Simulation summary

| compound | symmetry | method | remark | magnetic moment [μB per formula unit] |
|---|---|---|---|---|
| bismuth oxysulfide (Bi2O2S) | No. 58 | r2SCAN | - | 0.00 |
| Cu2NiO3 | No. 59 | PBEsol | not the ground state | 1.75 |
| KGeON | No. 29 | HSEsol | - | 0.00 |
| RbCrVO3F3 | No. 9 | r²SCAN+U | - | 0.00 |
| FeNi3 | No. 123 | PBE | - | 4.34 |
| Cs2ZnSiO4 | No. 36 | r2SCAN | - | 0.00 |
| Ba2LuScH2O4 | I4/mmm | r2SCAN | - | 0.00 |
| Gd2MnIrB4 | P21/m | r²SCAN+rVV10 | - | 11.77 |
| Fe5Sn | No. 164 | r2SCAN | - | 13.06 |
| MnCoIr2 | C2/m | r2SCAN | - | 3.59 |
| HfCoSi | No. 216 | revTPSS | another spin order may be lower | 0.97 |
| Ba2Nd2Hg2H | No. 82 | r²SCAN+rVV10 | 4f moments left out; the magnetic order is undecided | 0.97 |